Computed values

Crystal	Space group	Functional	Result
Tl3U2TiSe6	C2/m	r²SCAN+rVV10	mean atomic volume 28 Å^3/atom
CrCu3F8	C2	r²SCAN+U	magnetisation μ0M 0.075 T; spin polarization at EF 100 %